{"compound": "La3RuZn", "space_group": "P-1", "method": "r2SCAN", "unit cell volume (10 atoms) [Å³]": 283.6}
{"compound": "hexagonal tungsten disilicide", "method": "r2SCAN+rVV10", "unit cell volume [Å³]": 119.5, "number of atoms in the cell": 9}
{"compound": "W5Nb2", "space_group": "R-3m, #166", "method": "HSE06", "unit cell volume (hexagonal axes, Z = 3) [Å³]": 342.2, "volume per atom [Å³]": 16.29}
{"compound": "Tl2Nb6VCl18", "space_group": "R-3", "method": "r2SCAN+U", "unit cell volume (hexagonal axes, Z = 3) [Å³]": 1859}
{"compound": "Eu3GeO5", "space_group": "Cmc2_1, #36", "method": "r2SCAN", "unit cell volume (Z = 4) [Å³]": 536.4}
{"compound": "Cd3I4Cl2", "space_group": "Pmmn, #59", "method": "r2SCAN+rVV10", "unit cell volume [Å³]": 587.5, "number of atoms in the cell": 18}
{"compound": "Al2GaAs3", "space_group": "P3m1, #156", "method": "LDA", "unit cell volume [Å³]": 133.7, "number of formula units Z": 1}
{"compound": "AlNi2Hf2", "space_group": "Cmmm, #65", "method": "r2SCAN", "unit cell volume [Å³]": 160.9, "number of atoms in the cell": 10}
{"compound": "Ni6BBi2", "space_group": "Fm-3m, #225", "method": "PET-OMAD-S (machine-learned potential)", "unit cell volume [Å³]": 460.7, "number of formula units Z": 4}
{"compound": "bcc cobalt", "method": "SevenNet-l3i5 (machine-learned potential)", "unit cell volume (2 atoms) [Å³]": 21.97}
{"compound": "Al3CoHf2", "space_group": "P6_3/mmc, #194", "method": "PBE", "unit cell volume [Å³]": 195.0, "number of formula units Z": 2}
{"compound": "Pd8Fe", "space_group": "I4/mmm, #139", "method": "SevenNet-l3i5 (machine-learned potential)", "unit cell volume [Å³]": 268.1, "number of atoms in the cell": 18}
{"compound": "Co4Ta3Ge2Si2", "space_group": "Immm, #71", "method": "r2SCAN", "unit cell volume (22 atoms) [Å³]": 289.9}
{"compound": "CrCoCuO4", "space_group": "Cmcm, #63", "method": "PBE+U", "unit cell volume [Å³]": 313.9, "number of atoms in the cell": 28}
{"compound": "NiTaP", "space_group": "Pnma, #62", "method": "PBE", "unit cell volume [Å³]": 156.1, "number of atoms in the cell": 12}
{"compound": "V3AlO6F2", "space_group": "Pmma, #51", "method": "r2SCAN+U", "unit cell volume (24 atoms) [Å³]": 241.0}